Li₂BaSiSe₄ in #121, at 600 kelvin / r2SCAN+rVV10 / intragrain lattice thermal conductivity along a for a grain size of 100 nm 1.3 W/(m K) / b-axis κph within one 100 nm crystallite 1.3 W/(m K) / lattice contribution to the thermal conductivity along c within one grain of size 100 nm 1.1 W/(m K)
Ba₂ZnAs₂ in #72, at 600 kelvin / r2SCAN+rVV10 / intragrain lattice thermal conductivity along a for a grain size of 100 nm 0.69 W/(m K) / b-axis κph within one 100 nm crystallite 0.57 W/(m K) / lattice contribution to the thermal conductivity along c within one grain of size 100 nm 0.92 W/(m K)
BaNd₂MnS₅ in #140, at 300 kelvin / r²SCAN / intragrain lattice thermal conductivity along a for a grain size of 100 nm 1.1 W/(m K) / b-axis κph within one 100 nm crystallite 1.1 W/(m K) / lattice contribution to the thermal conductivity along c within one grain of size 100 nm 0.95 W/(m K)
InV(PO₄)₂ in #12, at 300 kelvin / r2SCAN+U / intragrain lattice thermal conductivity along a for a grain size of 100 nm 5.0 W/(m K) / b-axis κph within one 100 nm crystallite 9.4 W/(m K) / lattice contribution to the thermal conductivity along c within one grain of size 100 nm 5.3 W/(m K)
La₂ScCrS₆ in #14, at 600 kelvin / r²SCAN / intragrain lattice thermal conductivity along a for a grain size of 100 nm 1.1 W/(m K) / b-axis κph within one 100 nm crystallite 1.3 W/(m K) / lattice contribution to the thermal conductivity along c within one grain of size 100 nm 1.3 W/(m K)
VO₂F in #9, at 600 kelvin / r²SCAN / intragrain lattice thermal conductivity along a for a grain size of 100 nm 2.4 W/(m K) / b-axis κph within one 100 nm crystallite 2.4 W/(m K) / lattice contribution to the thermal conductivity along c within one grain of size 100 nm 4.0 W/(m K)
TlDyTe₂ in #166, at 300 kelvin / r2SCAN+rVV10 / intragrain lattice thermal conductivity along a for a grain size of 100 nm 1.1 W/(m K) / b-axis κph within one 100 nm crystallite 1.1 W/(m K) / lattice contribution to the thermal conductivity along c within one grain of size 100 nm 0.79 W/(m K)
dolomite-type MgSn(BO₃)₂, at 300 kelvin / r²SCAN / intragrain lattice thermal conductivity along a for a grain size of 100 nm 10 W/(m K) / b-axis κph within one 100 nm crystallite 10 W/(m K) / lattice contribution to the thermal conductivity along c within one grain of size 100 nm 6.5 W/(m K)
BaSr₂Mn₂Si₄O₁₄ in #5, at 600 kelvin / r2SCAN+U / intragrain lattice thermal conductivity along a for a grain size of 100 nm 1.6 W/(m K) / b-axis κph within one 100 nm crystallite 1.7 W/(m K) / lattice contribution to the thermal conductivity along c within one grain of size 100 nm 1.8 W/(m K)
Ca₃UO₆ in #148, at 300 kelvin / r²SCAN / intragrain lattice thermal conductivity along a for a grain size of 100 nm 4.0 W/(m K) / b-axis κph within one 100 nm crystallite 4.0 W/(m K) / lattice contribution to the thermal conductivity along c within one grain of size 100 nm 3.6 W/(m K)
layered LiCrO₂ in #166, at 600 kelvin / r2SCAN+U / intragrain lattice thermal conductivity along a for a grain size of 100 nm 7.5 W/(m K) / b-axis κph within one 100 nm crystallite 7.5 W/(m K) / lattice contribution to the thermal conductivity along c within one grain of size 100 nm 2.5 W/(m K)
YBiTe₃ in #160, at 300 kelvin / r2SCAN+rVV10 / intragrain lattice thermal conductivity along a for a grain size of 100 nm 2.0 W/(m K) / b-axis κph within one 100 nm crystallite 2.0 W/(m K) / lattice contribution to the thermal conductivity along c within one grain of size 100 nm 0.45 W/(m K)
CaAgVO₄ in #62, at 300 kelvin / r²SCAN / b-axis κph within one 100 nm crystallite 1.4 W/(m K)
BaMg2(PO4)2 in R-3, at 300 K / r²SCAN / intragrain lattice thermal conductivity along a for a grain size of 100 nm 4.9 W/(m K) / b-axis κph within one 100 nm crystallite 4.9 W/(m K) / lattice contribution to the thermal conductivity along c within one grain of size 100 nm 1.5 W/(m K)
orthorhombic NaTaO₃ in #62, at 300 kelvin / r²SCAN / intragrain lattice thermal conductivity along a for a grain size of 100 nm 4.3 W/(m K) / b-axis κph within one 100 nm crystallite 4.0 W/(m K) / lattice contribution to the thermal conductivity along c within one grain of size 100 nm 4.3 W/(m K)
Dion–Jacobson CsBiNb₂O₇, at 300 kelvin / r²SCAN / intragrain lattice thermal conductivity along a for a grain size of 100 nm 0.76 W/(m K) / b-axis κph within one 100 nm crystallite 1.9 W/(m K) / lattice contribution to the thermal conductivity along c within one grain of size 100 nm 1.9 W/(m K)
SrPbGeO₄ in #19, at 300 kelvin / r²SCAN / intragrain lattice thermal conductivity along a for a grain size of 100 nm 1.1 W/(m K) / b-axis κph within one 100 nm crystallite 1.1 W/(m K) / lattice contribution to the thermal conductivity along c within one grain of size 100 nm 1.2 W/(m K)
kyanite (Al₂SiO₅), at 600 kelvin / r²SCAN / intragrain lattice thermal conductivity along a for a grain size of 100 nm 8.2 W/(m K) / b-axis κph within one 100 nm crystallite 7.0 W/(m K) / lattice contribution to the thermal conductivity along c within one grain of size 100 nm 8.3 W/(m K)
BaSiP₂ in #15, at 300 kelvin / r2SCAN+rVV10 / intragrain lattice thermal conductivity along a for a grain size of 100 nm 1.1 W/(m K) / b-axis κph within one 100 nm crystallite 1.1 W/(m K) / lattice contribution to the thermal conductivity along c within one grain of size 100 nm 0.50 W/(m K)
ZnWO₄ in #15, at 300 kelvin / r2SCAN+rVV10 / intragrain lattice thermal conductivity along a for a grain size of 100 nm 6.7 W/(m K) / b-axis κph within one 100 nm crystallite 0.91 W/(m K) / lattice contribution to the thermal conductivity along c within one grain of size 100 nm 6.6 W/(m K)
AgAuAl₂O₄ in #187, at 300 kelvin / r²SCAN / intragrain lattice thermal conductivity along a for a grain size of 100 nm 30 W/(m K) / b-axis κph within one 100 nm crystallite 30 W/(m K) / lattice contribution to the thermal conductivity along c within one grain of size 100 nm 10 W/(m K)
V₂O₃F in #74, at 600 kelvin / r2SCAN+U / intragrain lattice thermal conductivity along a for a grain size of 100 nm 8.7 W/(m K) / b-axis κph within one 100 nm crystallite 6.0 W/(m K) / lattice contribution to the thermal conductivity along c within one grain of size 100 nm 3.3 W/(m K)
Zn2VN3 in Cmc21, at 300 K / r²SCAN / intragrain lattice thermal conductivity along a for a grain size of 100 nm 8.5 W/(m K) / b-axis κph within one 100 nm crystallite 8.8 W/(m K) / lattice contribution to the thermal conductivity along c within one grain of size 100 nm 10 W/(m K)
HoScS3 in Pnma, at 300 K / r²SCAN / intragrain lattice thermal conductivity along a for a grain size of 100 nm 1.6 W/(m K) / b-axis κph within one 100 nm crystallite 1.7 W/(m K) / lattice contribution to the thermal conductivity along c within one grain of size 100 nm 1.4 W/(m K)
RbTbS₂ in #166, at 300 kelvin / r2SCAN+rVV10 / intragrain lattice thermal conductivity along a for a grain size of 100 nm 3.9 W/(m K) / b-axis κph within one 100 nm crystallite 3.9 W/(m K) / lattice contribution to the thermal conductivity along c within one grain of size 100 nm 1.9 W/(m K)
MnNbO₃ in #2, at 600 kelvin / r2SCAN+U / intragrain lattice thermal conductivity along a for a grain size of 100 nm 3.0 W/(m K) / b-axis κph within one 100 nm crystallite 3.0 W/(m K) / lattice contribution to the thermal conductivity along c within one grain of size 100 nm 2.5 W/(m K)
In₃AsS₃ in #8, at 600 kelvin / r2SCAN+rVV10 / intragrain lattice thermal conductivity along a for a grain size of 100 nm 0.77 W/(m K) / b-axis κph within one 100 nm crystallite 1.2 W/(m K) / lattice contribution to the thermal conductivity along c within one grain of size 100 nm 0.58 W/(m K)
CuInTe2 in Pmn21, at 300 K / r2SCAN+rVV10 / intragrain lattice thermal conductivity along a for a grain size of 100 nm 3.1 W/(m K) / b-axis κph within one 100 nm crystallite 2.5 W/(m K) / lattice contribution to the thermal conductivity along c within one grain of size 100 nm 2.4 W/(m K)
MnIn₂TiO₆ in #146, at 600 kelvin / r2SCAN+U / intragrain lattice thermal conductivity along a for a grain size of 100 nm 2.8 W/(m K) / b-axis κph within one 100 nm crystallite 2.8 W/(m K) / lattice contribution to the thermal conductivity along c within one grain of size 100 nm 2.6 W/(m K)
ErBi₂O₄Cl in #123, at 600 kelvin / r²SCAN / intragrain lattice thermal conductivity along a for a grain size of 100 nm 3.8 W/(m K) / b-axis κph within one 100 nm crystallite 3.8 W/(m K) / lattice contribution to the thermal conductivity along c within one grain of size 100 nm 0.59 W/(m K)
Tb₃FeGaS₇ in #173, at 300 kelvin / r²SCAN / intragrain lattice thermal conductivity along a for a grain size of 100 nm 0.60 W/(m K) / b-axis κph within one 100 nm crystallite 0.60 W/(m K) / lattice contribution to the thermal conductivity along c within one grain of size 100 nm 0.91 W/(m K)
GaAl₂As₃ in #9, at 600 kelvin / r²SCAN / intragrain lattice thermal conductivity along a for a grain size of 100 nm 7.4 W/(m K) / b-axis κph within one 100 nm crystallite 6.7 W/(m K) / lattice contribution to the thermal conductivity along c within one grain of size 100 nm 7.5 W/(m K)